Calculated properties

orthorhombic Ag2SnSe2S (space group Cmc21); r2SCAN+rVV10; unit cell volume (Z = 4): 624.7 Å³
monoclinic YGaCu2Te4 (space group P2/m); r²SCAN; unit cell volume: 218.5 Å³; number of atoms in the cell: 8
monoclinic Gd2LuPt2 (space group C2/m); r²SCAN; unit cell volume (20 atoms): 487.2 Å³; volume per atom: 24.36 Å³
tetragonal LiBO2 (space group I-42d); r²SCAN; unit cell volume: 114.0 Å³; number of formula units Z: 4
trigonal GeV4C4Sn (space group P3m1); GGA-PBEsol; unit cell volume: 132.3 Å³; number of formula units Z: 1
cubic LiAl2 (space group Fm-3m); WC; unit cell volume (Z = 4): 217.7 Å³
Ti4Mn3Ru (space group Pmmm); PET-OMat-S (machine-learned potential); unit cell volume: 109.4 Å³; number of atoms in the cell: 8
rhombohedral ZnI2 (space group R-3m); r2SCAN+D3(BJ); unit cell volume (hexagonal axes, 18 atoms): 576.0 Å³; volume per atom: 32.00 Å³
trigonal V6N2O (space group P-31m); LDA; unit cell volume: 90.64 Å³; number of formula units Z: 1
Ti3GeC2 (space group P63/mmc); vdW-DF-cx; unit cell volume (12 atoms): 144.8 Å³; volume per atom: 12.07 Å³
trigonal CsCuGeF6 (space group P312); PET-MAD-S 1.6 (machine-learned potential); unit cell volume: 166.2 Å³; number of atoms in the cell: 9
monoclinic SiS2 (space group C2); SevenNet-0 (machine-learned potential); unit cell volume (Z = 8): 679.4 Å³; volume per atom: 28.31 Å³